Calculated properties

## Sn$_7$Fe$_8$La$_8$Ca$_8$SbO$_{48}$ (P1)
r²SCAN+U results
volumetric mass density: 6.00 g cm⁻³
energy relative to competing phases: 33 meV/atom

## SrAlO$_5$As (C2/c)
r²SCAN+rVV10 results
volumetric mass density: 4.69 g cm⁻³
atomisation energy per atom: 5.48 eV/atom

## PbIn$_2$BaCl$_6$ (R3)
DFT-PBEsol results
volumetric mass density: 3.840 g cm⁻³
average nearest-neighbor distance: 2.925 Å
lattice parameter along the a axis: 7.872 Å
average of the 6 shortest interatomic distances from the Ba site: 3.023 Å

## Mo$_2$La$_3$O$_{10}$ (P1)
r²SCAN+U results
volumetric mass density: 5.93 g cm⁻³
energy relative to competing phases: 47 meV/atom

## melt-quenched amorphous GeSeS (atomic ratio Ge:Se:S = 23:53:24)
r²SCAN+rVV10 results
remark: a learned potential made the glass
specific mass: 3.68 g cm⁻³

## V$_3$NbC$_2$ (Imma)
r²SCAN+rVV10 results
volumetric mass density: 6.33 g cm⁻³
energy relative to competing phases: 105 meV/atom
atomisation energy per atom: 6.65 eV/atom
D(E$_F$): 0.65 per eV per atom